Computed values

HSE06 gives MnPtTe4 (space group C2/m, no. 12) a calculated energy band gap of an isolated layer of 0.20 eV. r2SCAN+rVV10 with HSE06 band edges predicts that MoSi2(110) on top of TeO2(110) (remark: this method failed a lab check: a barrier's change between two metals on one substrate) has an n-type SBH of 2.21 eV and a p-type SBH of 1.91 eV. r2SCAN with HSE06 band edges gives Mo vacancy in Ba2MgMoO6 (space group Fm-3m) an unpaired electron count at charge +4 of 0.00, an unpaired electron count at charge +3 of 1, an unpaired electron count at charge +1 of 1, an unpaired electron count at charge 0 of 0.00 and an unpaired electron count at charge -1 of 1. PBEsol gives LiAgIn2Se4 (space group I-4, no. 82) a bulk modulus of 41 GPa. r2SCAN gives Ba3Ni2Sn7 (space group Cmmm, no. 65) a wavelength of the dip in reflectivity of 570 nm and a reflectance at the local minimum of the reflection spectrum of 49 %. r2SCAN+U predicts that BiFe6O2(PO4)6 (space group Pm) has an occupation n_3p per P atom of 1.0, a centre of gravity of the occupied P 3p states with respect to the Fermi energy of -5.29 eV, an occupation n_2p per O atom of 5.1 and a centre of gravity of the occupied O 2p states with respect to the Fermi energy of -3.08 eV. r2SCAN gives MgB2C (space group Cmmm, no. 65) a magnetic moment per atom of 0.00 Bohr magnetons per atom. r2SCAN+rVV10 predicts that AlHfSiYOx glass (Al:Hf:Si:Y = 54:26:12:8) (remark: a learned potential made the glass) has a 300 K min. thermal conductivity (Cahill-Pohl) of 1.1 W/(m·K), a Cahill-Pohl lower limit to the thermal conductivity at high T of 1.4 W/(m·K), a speed of sound (longitudinal) of 6.02 km s⁻¹ and a transverse sound velocity vt of 3.21 km s⁻¹. r2SCAN+rVV10 gives Ca2GaBi2 (space group Cmc21) an ε″ (interband, 3 eV) of 20 and an ε″ (interband, 5 eV) of 6.4. r2SCAN gives BaSc2F8 (space group C2, no. 5) a maximum longitudinal piezoelectric modulus e of 0.63 C/m2, a longitudinal d_max of 10.3 pC/N, a max. shear d coefficient of 22.2 pC/N, a magnitude of the hydrostatic piezoelectric coefficient dh of 5.8 pC/N, a maximum longitudinal piezoelectric voltage coefficient g33* of 113 mV m/N and a max. coupling kt² of 5.8 %. r2SCAN with HSE06 band edges gives P on N's site in BeCN2 (space group I-42d) (remark: further charges may be stable) a transition level ε(4+/2+) measured down from the CBM of 5.15 eV, a transition level ε(2+/+) measured from the VBM of 0.85 eV, a transition level ε(2+/+) measured down from the CBM of 4.96 eV, a transition level ε(+/0) measured from the VBM of 1.47 eV and a transition level ε(+/0) measured down from the CBM of 4.33 eV. r2SCAN gives LaY4Se5 (space group C2/m, no. 12) an EFG Vzz (La) of 0.90 ×10²¹ V/m², a La quadrupolar asymmetry parameter ηQ of 0.78, an absolute value of eQV_zz/h at the lanthanum nucleus of 4.51 MHz and a highest NQR transition frequency for La of 0.903 MHz. r2SCAN+rVV10 gives GeV2O7 (space group Cmmm) a magnetic moment per atom of 0.00 Bohr magnetons per atom. HSE06+D3(BJ) gives Sn3S5Se (space group P31m, no. 157) (-1.5% biaxial strain in the (0001) plane) a lowest zone-center optical phonon frequency (negative if imaginary) of 67.47 cm^-1. r2SCAN predicts that Mg4P6ON12(110) (space group I-43m, no. 217) (terminated by a half layer of P over 2 N, from the bulk band edges) has a CBM depth below vacuum of 2.39 eV. r2SCAN+rVV10 gives Y2GaSb (space group Cmcm, no. 63) an occupation n_4d per Y atom of 2.0, a centre of gravity of the occupied Y 4d states with respect to the Fermi energy of -2.16 eV, an occupation n_4s per Ga atom of 1.1, a centre of gravity of the occupied Ga 4s states with respect to the Fermi energy of -6.14 eV, an occupation n_4p per Ga atom of 2.5 and a centre of gravity of the occupied Ga 4p states with respect to the Fermi energy of -1.81 eV. r2SCAN+rVV10 predicts that Na6Hf2O7 (space group C2/c, no. 15) has a shear modulus μ of 62 GPa and a Young's modulus of 152 GPa. r2SCAN with HSE06 band edges predicts that a N atom occupying an O lattice site in AlTaO4 (space group C2/m, no. 12) (site 4i at 0.36 0 0.3, in the growth that favours it most) (remark: further charges may be stable) has an E_f(q = 0, EF = E_VBM) of 2.45 eV and an E_f(q = -1, EF = E_VBM) of 4.86 eV. LDA gives the (11-20) surface of PtNi3 (space group R-3m) (7.8 Å film) a calculated band-gap energy of 0.00 eV. r2SCAN+U predicts that YMnTeO6 (space group C2/c) (at 600 K) has an intragrain lattice thermal conductivity along a for a grain size of 100 nm of 3.5 W/(m·K), a b-axis κph within one 100 nm crystallite of 3.6 W/(m·K) and a phonon thermal conductivity in the c direction inside one 100 nm grain of 2.8 W/(m·K). r2SCAN gives Co2IrPt (space group R-3m, no. 166) a perceptual lightness L* of 86, an a* of 0.00, a b* of 2 and a C*ab of 2. r2SCAN predicts that the complex formed by a Mg atom occupying a Si lattice site and a S atom occupying a C lattice site in 4H-SiC has an E_bind (energy released on pairing) for Mg_Si′ + S_C•• ⇌ (Mg_Si–S_C)• of 1.86 eV and an E_bind (energy released on pairing) for Mg_Si′′ + S_C•• ⇌ (Mg_Si–S_C)× of 2.58 eV. r2SCAN gives Y5TiP6 (space group C2/m, no. 12) an yttrium 4d density of states at the Fermi energy per eV per yttrium atom of 0.21, a titanium 3d density of states at the Fermi energy per eV per titanium atom of 0.98 and a phosphorus 3p density of states at the Fermi energy per eV per phosphorus atom of 0.075. r2SCAN gives CaIrGaAl (space group Cmc2_1, no. 36) a reflectivity for light of wavelength 450 nm of 43 %, a reflectivity for light of wavelength 550 nm of 52 %, a reflectivity for light of wavelength 633 nm of 62 % and a reflectivity for light of wavelength 650 nm of 61 %.